{"formula": "TiIrCu4", "sg": "F-43m", "xc": "AM05", "conventional cell volume [Å³]": 292.7, "number of atoms in the cell": 24, "volume per atom [Å³]": 12.20}
{"formula": "V3WO4(AsO4)4", "sg": "P2", "xc": "r2SCAN+rVV10", "unit cell volume [Å³]": 321.2, "number of formula units Z": 1}
{"formula": "TaTeSe", "sg": "P-3m1", "xc": "r2SCAN+D4", "cell volume (Z = 2) [Å³]": 152.8, "volume per atom [Å³]": 25.47}
{"formula": "Ti3Ru", "sg": "Fm-3m", "xc": "LDA", "unit cell volume (Z = 4) [Å³]": 232.4}
{"formula": "RbNaTcBr6", "sg": "P-31c", "xc": "r2SCAN+rVV10", "unit cell volume (18 atoms) [Å³]": 623.9}
{"formula": "HfMoS3Te", "sg": "P3m1", "xc": "r2SCAN+D3(BJ)", "unit-cell volume (Z = 1) [Å³]": 127.6}
{"formula": "NaTl3Be2F8", "sg": "P-3m1", "xc": "HSE06", "volume of the unit cell (14 atoms) [Å³]": 222.0}
{"formula": "B11 ZrAg", "xc": "LDA", "volume of the conventional unit cell (4 atoms) [Å³]": 75.59}
{"formula": "β-RbCuC2", "xc": "r2SCAN", "unit cell volume [Å³]": 99.48, "number of formula units Z": 1}
{"formula": "ZnCN2", "sg": "P63/mmc", "xc": "r2SCAN", "unit cell volume (Z = 2) [Å³]": 84.80}
{"formula": "SrPd2As4", "sg": "I4/mmm", "xc": "r2SCAN", "volume of the conventional unit cell (14 atoms) [Å³]": 324.1, "volume per atom [Å³]": 23.15}
{"formula": "zirconium(IV) chloride", "sg": "P2/c", "xc": "PET-MAD-S 1.6+D3(BJ) (machine-learned potential)", "unit cell volume (10 atoms) [Å³]": 274.0}
{"formula": "Ni2AgSb", "sg": "P4/mmm", "xc": "HSE06", "volume of the conventional unit cell (4 atoms) [Å³]": 58.18}
{"formula": "RhPdBi4", "sg": "P4/mmm", "xc": "r2SCAN", "cell volume V [Å³]": 153.6, "number of atoms in the cell": 6}
{"formula": "In3AlSb4", "sg": "R3m", "xc": "HSE06", "volume of the conventional unit cell (hexagonal axes) [Å³]": 805.8, "number of formula units Z": 3, "volume per atom [Å³]": 33.57}
{"formula": "Nb2Te", "sg": "P4/nmm", "xc": "rev-vdW-DF2", "unit-cell volume (6 atoms) [Å³]": 128.8, "volume per atom [Å³]": 21.47}
{"formula": "CmGa15As16", "sg": "I-43m", "xc": "r2SCAN", "cell volume V [Å³]": 1505, "number of atoms in the cell": 64, "volume per atom [Å³]": 23.51}
{"formula": "Sc3InO6", "sg": "P-3m1", "xc": "HSE06", "unit cell volume [Å³]": 124.7, "number of atoms in the cell": 10}
{"formula": "ScMnCuPt", "sg": "F-43m", "xc": "LDA", "cell volume (Z = 4) [Å³]": 235.6}
{"formula": "CsLi3Nb4S12", "sg": "Im-3", "xc": "PBEsol", "conventional cell volume [Å³]": 775.4, "number of formula units Z": 2}
{"formula": "Nb3ZrCN3", "sg": "Pm", "xc": "CHGNet 0.3.0 (machine-learned potential)", "cell volume V (Z = 1) [Å³]": 90.87}
{"formula": "Ga4P3Sb", "sg": "Amm2", "xc": "PBE", "unit cell volume (16 atoms) [Å³]": 368.6}
{"formula": "wurtzite cuprous chloride", "xc": "PBEsol", "volume of the conventional unit cell [Å³]": 73.92, "number of formula units Z": 2}
{"formula": "Bi2FeTiO6", "sg": "Pm", "xc": "r2SCAN+U", "cell volume V (Z = 1) [Å³]": 140.5, "volume per atom [Å³]": 14.05}